* Ga2TeSe4 [I4/m, no. 87]: r2SCAN+rVV10 Bader volume averaged over Ga sites 13.8 Å3, Bader volume averaged over Te sites 32.8 Å3, Bader volume averaged over Se sites 30.0 Å3
* F-43m AlAs(100) on I4/mmm Rb2HgO2(001): r2SCAN+rVV10 ideal work of separation (W_sep) 0.969 J m⁻², shortest nearest-neighbour distance across the interface 1.81 Å, dipole potential step across the interface 5.19 eV
* K2AgRhBr6 [P-3m1, no. 164]: r2SCAN+rVV10 number of electrons in occupied 3p states per K atom 6.0, K 3p-band center vs. VBM (occupied states) -13.27 eV, number of electrons in occupied 4d states per Ag atom 9.9, Ag 4d-band center vs. VBM (occupied states) -2.23 eV, number of electrons in occupied 4d states per Rh atom 7.8, Rh 4d-band center vs. VBM (occupied states) -2.25 eV
* Y4Pd3Ga16 [P4/mmm, no. 123]: DFT (r2SCAN) elastic shear modulus 46 GPa, modulus of elasticity 119 GPa
* Ru3Sn [P4/mmm, no. 123]: DFT (r2SCAN) cell volume per atom 15.1 Å³/atom
* CeGd2In3 [P4/mmm, no. 123]: PBEsol+U DOS within ~0.2 eV of E_F 1.403 states/eV per atom, spin polarization near E_F 57.77 %, largest local magnetic moment (spin contribution) 7.363 Bohr magnetons
* ErZnAsO [P4/nmm], (001) surface, ending in half a plane of Zn over As: DFT (r2SCAN) (remark: 4f levels left out) mean in-plane tensile surface stress -0.3 N/m
* Ca3Pt2P3 [Cmcm, no. 63]: DFT (r2SCAN) wavelength of the dip in R(λ) 610 nm, reflectivity at the dip 34 %
* pseudowollastonite-type barium metagermanate, F_{O}, 8f site at (0.22, 0.41, 0.39): r2SCAN with HSE06 band edges charge-state transition level (+/−) referenced to the VBM 3.59 eV, charge-state transition level (+/−) under the CBM 1.83 eV
* C14H18N4O2 [P-1, no. 2]: r2SCAN+rVV10 number of electrons in occupied 2p states per N atom 3.3, N 2p-band center vs. VBM (occupied states) -4.47 eV
* TiAu6In2 [C2/m, no. 12]: DFT (r2SCAN) plasma energy 4.37 eV, v_F,rms 5.83 ×10⁵ m/s, λ × ρ_0 16.7 ×10⁻¹⁶ Ω m², minimum plasma frequency 3.90 eV, Drude plasma energy (maximum over directions) 4.84 eV, figure of merit ρλ along the optimal transport axis 14.2 ×10⁻¹⁶ Ω m²
* α-barium dichromate: DFT (r2SCAN) bulk elastic modulus 29 GPa
* a-In20Ge25As6Se49 (at.%): r2SCAN+rVV10 (remark: a learned potential made the glass) mean Z*_As -0.43 e, mean Z*_Ge 1.88 e, mean Z*_In 3.06 e, mean Z*_Se -2.16 e
* TaW2N3 [P4/mmm, no. 123]: DFT (r2SCAN) formation energy per atom -0.64 eV per atom
* ErAu3 [Pmmn, no. 59]: DFT (r2SCAN) R(450 nm) 48 %, R(550 nm) 61 %, R(633 nm) 65 %, R(650 nm) 65 %
* HgTi2O5 [P-1, no. 2], (01-1) face: DFT (r2SCAN) E_surf 0.59 J m⁻²